When a (11-20)-oriented surface of hexagonal Ag3F12LaY2 (P-6) is calculated with r²SCAN, the surface energy γ is 0.63 J/m².

When tetragonal Ir2MgZr2 (P4/mbm) is calculated with r²SCAN, the imaginary part of the interband dielectric function at 0.5 eV is 59, the imaginary part of the interband dielectric function at 0.75 eV is 33, the imaginary part of the interband dielectric function at 1 eV is 25, the imaginary part of the interband dielectric function at 1.25 eV is 22, the imaginary part of the interband dielectric function at 1.5 eV is 19 and the imaginary part of the interband dielectric function at 2 eV is 16.

We ran PBEsol on the (111) surface of Y6Al2C (Fm-3m) (5.5 Å film) and found that its electronic DOS in a window of about ±0.2 eV centered on the Fermi energy is 1.315 states/eV per atom.

When triclinic AgO6WZn2 (P1) (for T = 300 K) is calculated with r²SCAN, the median heat-carrier speed in the least thermally conductive direction is 1.2 km s⁻¹ and the median τ of heat-carrying phonons along the direction of lowest κ is 7.3 ps.

When hole transport in triclinic B8Bi2O15 (P-1) is calculated with r2SCAN + SOC, the peak τ-scaled power factor σS²/τ at room temperature is 3.2 ×10¹⁰ W/(m K² s), the peak τ-scaled power factor σS²/τ at 600 K is 5.9 ×10¹⁰ W/(m K² s) and the peak τ-scaled power factor σS²/τ at 900 K is 9.0 ×10¹⁰ W/(m K² s).

When Nb6GaSn (Amm2) is calculated with r²SCAN, the average QTAIM charge of Nb is 0.30 e, the average QTAIM charge of Ga is -0.83 e and the average QTAIM charge of Sn is -0.99 e.

We ran r2SCAN+rVV10 on Tl2LaYS4 (P2/m) and found that its average QTAIM charge of Tl is 0.61 e, its average QTAIM charge of La is 1.90 e, its average QTAIM charge of Y is 2.02 e and its average QTAIM charge of S is -1.28 e.

When monoclinic CrO6V2 (C2) is calculated with r2SCAN+U, the effective density of states for holes at room temperature is 3.8e+20 cm⁻³, the spacing between the uppermost valence band and the next one of like spin is 0.01 eV and the energy separation between the spin-up and spin-down valence-band maxima is 1.88 eV.

When CaGa4O7 (C2/c) is calculated with HSE06 with spin-orbit coupling where it matters, over all directions, the me* is 0.38 m0.

When cubic Al8Ir4V3 (Pm-3m) is calculated with r²SCAN, the Fermi-level density of states g(EF) in the presence of SOC is 0.52 per eV per atom and the cohesive energy Ec including the spin-orbit interaction is 5.33 eV atom⁻¹.

When rhombohedral BiFeNi2O6 (R3) is calculated with HSE06, the theoretical band gap is 1.79 eV.

We ran r²SCAN on orthorhombic Mg3Sn3Zn (Cmmm) and found that its number of 3d electrons per zinc atom in filled states is 10, its Zn 3d-band center vs. EF (occupied states) is -7.56 eV, its number of 5s electrons per tin atom in filled states is 1.7, its Sn 5s-band center vs. EF (occupied states) is -7.23 eV, its number of 5p electrons per tin atom in filled states is 3.3 and its Sn 5p-band center vs. EF (occupied states) is -2.87 eV.